| formula | symmetry | case | functional | remark | result |
|---|---|---|---|---|---|
| SrGa2(P2O7)2 | P-1 | at 600 K | r²SCAN | - | a-axis lattice thermal conductivity of a single 100 nm grain 1.8 W/m·K; κ_L along b in a single 100 nm grain 1.9 W/m·K; c-axis lattice thermal conductivity of a single 100 nm grain 1.5 W/m·K |
| ZrVSi2O7 | C2 | for T = 600 K | r2SCAN+U | - | a-axis lattice thermal conductivity of a single 100 nm grain 3.2 W/m·K; κ_L along b in a single 100 nm grain 2.6 W/m·K; c-axis lattice thermal conductivity of a single 100 nm grain 2.9 W/m·K |
| AgBS2 | R3c | for T = 300 K | r²SCAN | - | a-axis lattice thermal conductivity of a single 100 nm grain 0.46 W/m·K; κ_L along b in a single 100 nm grain 0.46 W/m·K |
| La2ScRhO6 | P2_1/c | for T = 600 K | r²SCAN | - | a-axis lattice thermal conductivity of a single 100 nm grain 2.0 W/m·K; κ_L along b in a single 100 nm grain 2.0 W/m·K; c-axis lattice thermal conductivity of a single 100 nm grain 2.0 W/m·K |
| FeRhF6 | R-3 | for T = 300 K | r2SCAN+U | - | a-axis lattice thermal conductivity of a single 100 nm grain 8.1 W/m·K; κ_L along b in a single 100 nm grain 8.1 W/m·K; c-axis lattice thermal conductivity of a single 100 nm grain 12 W/m·K |
| Sr2Ga2O5 | Pbca | for T = 300 K | r²SCAN | - | a-axis lattice thermal conductivity of a single 100 nm grain 1.6 W/m·K; κ_L along b in a single 100 nm grain 1.5 W/m·K; c-axis lattice thermal conductivity of a single 100 nm grain 2.1 W/m·K |
| CaLaAsSe | R3m | for T = 300 K | r2SCAN+rVV10 | - | a-axis lattice thermal conductivity of a single 100 nm grain 5.4 W/m·K; κ_L along b in a single 100 nm grain 5.4 W/m·K; c-axis lattice thermal conductivity of a single 100 nm grain 3.0 W/m·K |
| SrCu3O4 | Cmmm | for T = 300 K | r²SCAN | - | a-axis lattice thermal conductivity of a single 100 nm grain 6.8 W/m·K; κ_L along b in a single 100 nm grain 5.8 W/m·K; c-axis lattice thermal conductivity of a single 100 nm grain 2.4 W/m·K |
| HgZnS2 | Pmn21 | at 300 K | r²SCAN | - | a-axis lattice thermal conductivity of a single 100 nm grain 1.5 W/m·K; κ_L along b in a single 100 nm grain 0.58 W/m·K; c-axis lattice thermal conductivity of a single 100 nm grain 0.85 W/m·K |
| AgBi2O4 | P4/ncc | for T = 300 K | r²SCAN | - | a-axis lattice thermal conductivity of a single 100 nm grain 2.5 W/m·K; κ_L along b in a single 100 nm grain 2.5 W/m·K; c-axis lattice thermal conductivity of a single 100 nm grain 3.5 W/m·K |
| Y(CN2)F | P21/m | at 600 K | r²SCAN | - | a-axis lattice thermal conductivity of a single 100 nm grain 3.0 W/m·K; κ_L along b in a single 100 nm grain 3.1 W/m·K; c-axis lattice thermal conductivity of a single 100 nm grain 2.4 W/m·K |
| SrGeO3 | C2/c | for T = 600 K | r²SCAN | - | a-axis lattice thermal conductivity of a single 100 nm grain 1.1 W/m·K; κ_L along b in a single 100 nm grain 1.0 W/m·K; c-axis lattice thermal conductivity of a single 100 nm grain 1.6 W/m·K |
| ZnSiAs2 | R3m | for T = 300 K | r²SCAN | metallic, and in good metals electrons carry most of the heat; the lattice part leaves out scattering by electrons, so may be too high | a-axis lattice thermal conductivity of a single 100 nm grain 9.4 W/m·K; κ_L along b in a single 100 nm grain 9.4 W/m·K; c-axis lattice thermal conductivity of a single 100 nm grain 4.9 W/m·K |
| CdGaAsS | R3m | at 600 K | r²SCAN | - | a-axis lattice thermal conductivity of a single 100 nm grain 4.0 W/m·K; κ_L along b in a single 100 nm grain 4.0 W/m·K; c-axis lattice thermal conductivity of a single 100 nm grain 2.7 W/m·K |
| MgCdS2 | R-3m | at 300 K | r²SCAN | - | a-axis lattice thermal conductivity of a single 100 nm grain 2.5 W/m·K; κ_L along b in a single 100 nm grain 2.5 W/m·K; c-axis lattice thermal conductivity of a single 100 nm grain 1.8 W/m·K |
| hexagonal Ga2S3 | P61 | at 600 K | r²SCAN | - | a-axis lattice thermal conductivity of a single 100 nm grain 1.9 W/m·K; κ_L along b in a single 100 nm grain 1.9 W/m·K; c-axis lattice thermal conductivity of a single 100 nm grain 1.9 W/m·K |
| Sc2Te3 | Fddd | at 300 K | r2SCAN+rVV10 | - | a-axis lattice thermal conductivity of a single 100 nm grain 1.9 W/m·K; κ_L along b in a single 100 nm grain 2.1 W/m·K; c-axis lattice thermal conductivity of a single 100 nm grain 1.9 W/m·K |
| Y2Ti2O5S2 | I4/mmm | for T = 600 K | r²SCAN | - | a-axis lattice thermal conductivity of a single 100 nm grain 4.0 W/m·K; κ_L along b in a single 100 nm grain 4.0 W/m·K; c-axis lattice thermal conductivity of a single 100 nm grain 1.5 W/m·K |
| CaCrP2O7 | P-1 | for T = 600 K | r2SCAN+U | - | a-axis lattice thermal conductivity of a single 100 nm grain 1.9 W/m·K; κ_L along b in a single 100 nm grain 2.5 W/m·K; c-axis lattice thermal conductivity of a single 100 nm grain 1.6 W/m·K |
| Na4NiTeO6 | P-1 | for T = 600 K | r2SCAN+U | - | a-axis lattice thermal conductivity of a single 100 nm grain 1.8 W/m·K; κ_L along b in a single 100 nm grain 1.4 W/m·K; c-axis lattice thermal conductivity of a single 100 nm grain 1.4 W/m·K |
| MgGe(PO4)2 | C2/m | at 300 K | r²SCAN | - | a-axis lattice thermal conductivity of a single 100 nm grain 6.5 W/m·K; κ_L along b in a single 100 nm grain 9.6 W/m·K; c-axis lattice thermal conductivity of a single 100 nm grain 4.4 W/m·K |
| Sm3NiGaS7 | P63 | at 600 K | r²SCAN | - | a-axis lattice thermal conductivity of a single 100 nm grain 0.68 W/m·K; κ_L along b in a single 100 nm grain 0.68 W/m·K; c-axis lattice thermal conductivity of a single 100 nm grain 1.0 W/m·K |
| ThTe2I2 | C2/m | for T = 600 K | r2SCAN+rVV10 | - | a-axis lattice thermal conductivity of a single 100 nm grain 0.37 W/m·K; κ_L along b in a single 100 nm grain 0.50 W/m·K; c-axis lattice thermal conductivity of a single 100 nm grain 0.22 W/m·K |
| Na2HfSi2O7 | P-1 | for T = 300 K | r²SCAN | - | a-axis lattice thermal conductivity of a single 100 nm grain 1.9 W/m·K; κ_L along b in a single 100 nm grain 1.7 W/m·K; c-axis lattice thermal conductivity of a single 100 nm grain 1.7 W/m·K |
| orthorhombic PrScO3 | - | for T = 300 K | r²SCAN | - | a-axis lattice thermal conductivity of a single 100 nm grain 3.1 W/m·K; κ_L along b in a single 100 nm grain 3.4 W/m·K; c-axis lattice thermal conductivity of a single 100 nm grain 3.4 W/m·K |
| FeCO3 | C2/c | for T = 600 K | r2SCAN+U | - | a-axis lattice thermal conductivity of a single 100 nm grain 3.8 W/m·K; κ_L along b in a single 100 nm grain 3.4 W/m·K; c-axis lattice thermal conductivity of a single 100 nm grain 3.4 W/m·K |
| GaCrWO6 | P4_2nm | for T = 300 K | r2SCAN+U | - | a-axis lattice thermal conductivity of a single 100 nm grain 7.0 W/m·K; κ_L along b in a single 100 nm grain 7.0 W/m·K; c-axis lattice thermal conductivity of a single 100 nm grain 5.3 W/m·K |
| Cs2LiAsO4 | Cmc2_1 | for T = 300 K | r²SCAN | - | a-axis lattice thermal conductivity of a single 100 nm grain 1.2 W/m·K; κ_L along b in a single 100 nm grain 0.56 W/m·K; c-axis lattice thermal conductivity of a single 100 nm grain 0.81 W/m·K |
| Bi4O7 | P-1 | for T = 300 K | r²SCAN | - | a-axis lattice thermal conductivity of a single 100 nm grain 0.92 W/m·K; κ_L along b in a single 100 nm grain 0.85 W/m·K; c-axis lattice thermal conductivity of a single 100 nm grain 1.2 W/m·K |
| SrLaNiRuO6 | Pc | for T = 600 K | r2SCAN+U | - | a-axis lattice thermal conductivity of a single 100 nm grain 1.8 W/m·K; κ_L along b in a single 100 nm grain 1.7 W/m·K; c-axis lattice thermal conductivity of a single 100 nm grain 1.8 W/m·K |
| NiGe(BO3)2 | R-3 | for T = 300 K | r2SCAN+U | - | a-axis lattice thermal conductivity of a single 100 nm grain 14 W/m·K; κ_L along b in a single 100 nm grain 14 W/m·K; c-axis lattice thermal conductivity of a single 100 nm grain 9.3 W/m·K |
| SrMg2WN4 | Pmn2_1 | for T = 300 K | r²SCAN | - | a-axis lattice thermal conductivity of a single 100 nm grain 6.2 W/m·K; κ_L along b in a single 100 nm grain 3.2 W/m·K; c-axis lattice thermal conductivity of a single 100 nm grain 4.8 W/m·K |